At the r2SCAN+rVV10 level, monoclinic RbTlSe (P21/m, No. 11) shows a shortest Tl–Se bond length of 2.92 angstrom and a shortest Rb–Se bond length of 3.39 angstrom. At the DFT-HSE06 level, a Hg substitutional on Cd in cubic NaCdAs (F-43m, No. 216) (6.25% Hg) shows a calculated highest occupied to lowest unoccupied eigenvalue gap of 0.112 eV. According to r2SCAN+rVV10, monoclinic KNbOBr4 (C2, No. 5) has an effective mass of electrons of 2.20 m0. According to r2SCAN+rVV10, the (11-23) surface of Ti3ON (R3c) has a specific surface energy of 2.24 J m-2. According to r2SCAN + spin-orbit coupling, mobile holes (h⁺) in monoclinic ZnAs2O4 (zinc metaarsenite) (P21/c, No. 14) has a thermopower at 600 K for a doping level of 1e+18 cm⁻³ of 773 uV/K, a thermopower at 600 K for a doping level of 1e+19 cm⁻³ of 575 uV/K, a thermopower at 600 K for a doping level of 1e+20 cm⁻³ of 377 uV/K and a thermopower at 600 K for a doping level of 1e+21 cm⁻³ of 181 uV/K. At the OFR2 level, tetragonal CaInAlSe4 (I-4, No. 82) (-1% biaxial strain in the (100) plane) (remark: doubtful) shows a hole effective mass m_h* harmonically averaged over directions of 1.146 m0. At the DFT-HSE06 level, Ta2NbC3 (P4/nmm) shows an atomic volume of 11.0 Å³/atom. According to r2SCAN+rVV10, cubic ZrRh3(111) on a monoclinic Y2Si2O7(110) substrate (remark: this method failed a lab check: work of separation) has a W_sep of 1.55 J m-2. At the DFT-r2SCAN level, Y2IrSb (Amm2) shows a lightness in the CIE L*a*b* color space of 76, an a* value of -1, a b* of -4 and a chroma in the CIE L*a*b* colour space of 4. According to DFT-r2SCAN, monoclinic Gd5Ir2 (C2/c, No. 15) has a largest spin magnetic moment in an atom-centered sphere of 7.19 μB and a stabilization energy of the best altermagnetic state over the best competing magnetic state of -18 meV per magnetic atom. According to DFT-r2SCAN, tetragonal Sr2Cu2SeSF2 (P4mm, No. 99) has a Kurtz–Perry effective second-harmonic generation coefficient d_KP of 0.31 pm/V, a largest nonlinear optical coefficient d with fundamental and second harmonic polarised in the same direction of 0.71 pm/V and a Miller's rule coefficient Δ of 0.004 pm/V. At the DD-RSH-CAM level, O on F's site in tetragonal YOF (P4/nmm) (remark: further charges may be stable) shows an acceptor ionization energy (-/0) of 2.35 eV and a (-/0) defect level below the bottom of the conduction band of 6.06 eV. According to DFT-r2SCAN, triclinic LaNbO3(TeO3) (P-1, No. 2) has a density of states effective mass for electrons of 8.7 m0, an effective DOS N_c (T = 300 K) of 6.4e+20 cm⁻³, an E_CB2 − E_CB1 of 0.01 eV, a m_h* of 5.2 m0, a valence-band density-of-states effective mass of 8.8 m0 and an effective density of states at the valence band edge at 300 K of 6.6e+20 cm⁻³. According to DFT-r2SCAN, SrRhP (P21/c) has a shortest Rh–P bond length of 2.27 angstrom and a shortest Sr–Rh bond length of 3.08 angstrom. According to r2SCAN+rVV10 with HSE06 band edges, interstitial Mg in CaAl2Si2-type BaMg2As2 (in the growth that favours it most) (remark: further charges may be stable) has a defect formation enthalpy with the Fermi energy at midgap of 0.37 eV. According to DFT-r2SCAN, LaMoN3 (R3c) (at 600 K) has a Λ_median of heat-carrying phonons of 8.0 nm, a median velocity of the phonons responsible for heat conduction of 3.0 km/s and a median heat-carrier lifetime of 2.6 ps.